First-principles data

With r2SCAN, we obtain for YAgZn2 (space group Fm-3m, cubic) a 400–700 nm absorption cross section per volume of a sphere in water in the small-particle limit of 21 μm²/μm³ and a 700–1350 nm absorption cross section per volume of a sphere in water in the small-particle limit of 6.0 μm²/μm³.

With r2SCAN+rVV10, we obtain for WTeS on WSTe (remark: unreliable, as it has next to no gap) an E_bind of 18.5 meV Å⁻² and an interlayer distance of 3.64 Å.

Calculations on magnesium bromide (space group P-3m1, trigonal) with r2SCAN+rVV10 yield an average Bader volume of Mg of 5.8 Å3 and an average Bader volume of Br of 36.8 Å3.

Calculations on YMnInBr6 (space group P-31c, trigonal) with r2SCAN+U+rVV10 yield an ab-plane hole mass of 1.4 m_0 and a c-axis hole effective mass of 0.65 m_0.

Calculations on TlIn4Cl2Br3 (space group C2/m) with optB88-vdW (remark: doubtful) yield an electron effective mass of 0.30 m_0.

Calculations on C on O's site next to S on O's site in monoclinic HfO2 (space group P21/c) with r2SCAN (remark: C_O–S_O(+4) may not be converged; a level of C_O–S_O may be missing) yield a (+4/+2) charge transition level above the VBM of 1.67 eV.

With r2SCAN, we obtain for Ta6NiGa2 (space group P-62m, hexagonal) an unscreened free-electron (Drude) plasma energy of 3.08 eV, a minimum unscreened ħω_p over polarizations of 1.67 eV, a ħω of the lowest plasmon of 20.35 eV, a solar-weighted absorptance of an optically thick sample of 43 %, a luminous transmittance T_lum for a 10 nm thin film of 19 % and a width of the hyperbolic frequency range of 0.00 eV.

With r2SCAN, we obtain for Lu2TiO5 (space group Pnma, orthorhombic) a root-mean-square displacement of oxygen atoms along a at 298 K of 0.078 Å, a square root of the b-axis mean-square displacement of O at 298 K of 0.072 Å and a root mean square atomic displacement (O, ∥ c, 298 K) of 0.078 Å.

With HSE03, we obtain for the (1 0 1) surface plane of ThFe2Ge2 (space group I4/mmm, tetragonal) (t_film = 7.5 Å) (remark: doubtful: it includes the strain energy of another functional's geometry) a surface energy σ of 2.1 J/m^2.

Calculations on sulvanite-type Cu3VTe4 (space group P-43m) (temperature: 300, carriers: electrons, doping: 19) with phonons at Γ and the response to a field (r2SCAN+rVV10) yield an ε_static as supplied to AMSET of 11.4 and an effective energy of the polar optical phonons of 13 meV.

Calculations on Cd3ZnTe4 (space group Amm2, orthorhombic) with BEEF-vdW yield a cell volume per atom of 35 Å3/atom.

Calculations on TaNbCSe2 (space group C2/m, monoclinic) with rVV10 yield a frequency of the lowest Γ-point optical mode (negative values denote imaginary frequencies) of 94.81 cm⁻¹.